Simulation summary

DFT (r2SCAN) predicts that FePd₆Bi (P4/mmm, no. 123) has a volume of the conventional unit cell of 126.5 Å³ and a number of atoms in the cell of 8. hybrid DFT (HSE06) predicts that CsRbNa₂SeS (Pm, no. 6) has a volume of the conventional unit cell of 371.9 Å³ and a number of formula units Z of 2. DFT-PBE predicts that Rb₂FBr (P4/mbm, no. 127) has a volume of the conventional unit cell of 258.8 Å³ and a number of formula units Z of 2. rigid-ion Morse (force field) predicts that Zn₄SiGe₃O₁₂ (R3, no. 146) has a volume of the conventional unit cell (hexagonal axes) of 557.0 Å³ and a number of formula units Z of 3.